Calculated properties

[r2SCAN+rVV10] Mn2MgO8 (space group P-3m1, No. 164): crystal density = 3.04 g/cm³
[r2SCAN+U] ZnWF6 (space group R-3) (remark: elastically unstable): crystal density = 5.71 g/cm³